DFT results

crystal, space group, system, theory, remark, theoretical band gap [eV], lab value
O8 P2 Sr1 Ti1, P-3, -, HSE06, -, 4.40, "O8 P2 Sr1 Ti1 (phase not stated): optical gap 3.6 eV (UV absorption edge, UV-Vis absorption)"
(10-10) Pb1 S2 Sn1 surface, P-3m1, 8.3 Å slab, HSE06, "doubtful: the cells may differ in a second way, such as a distortion that only some of them made, so their differences needn't come from the stated change", 0.77, bulk Pb1 S2 Sn1 (Pnma): optical gap 1.05 eV
palmierite-type Ba3Nb2O8, R-3m, -, HSE06, -, 6.14, -
ordered GeS0.5Te0.5, R3m, "(0001) biaxial strain, ε = +1.5%", HSE06@PBE, -, 0.45, -
Y3Rh4Zn, R-3m, -, r²SCAN, -, 0.00, -
Au3 Pt2 Y1, Imm2, -, HSE06, -, 0.00, -
C1 Ge4 Sn3, P3m1, uniaxially strained by -1% along [0001], HSE06, -, 0.00, -
ZrAgAl, P-6m2, "+1.5% uniaxial strain along [0001], other dimensions held", LDA, -, 0.00, -
magnesium sulfide (MgS), F-43m, -, HSE06, -, 4.53, -
Ca1 O6 Pb2 W1, C2/m, -, LDA, -, 1.98, -
alpha-SnS, Pnma, -, HSE06, -, 1.39, "band gap 1.09 eV (orthorhombic, 300 K, direct)"
O12 Rb2 Se4 Zn3, P2_1/c, -, r2SCAN0, -, 6.70, -
Co3 Ta1, Pmmn, -, HSE06, -, 0.00, -
(10-10) Sb2 Sn1 Ti6 surface, P-62m, 18.6 Å slab, PBEsol, -, 0.00, -
Cu2 Mg1 Se4 Si1, I-42m, -, HSE06, -, 2.01, -
Al1 Ga1 O4 Zn1, Imma, -, WC, -, 3.07, -